formula  space group  theory  volume of the unit cell (Z = 4) [Å³]
CaSiSr  #62  DFT (PBE)  369.6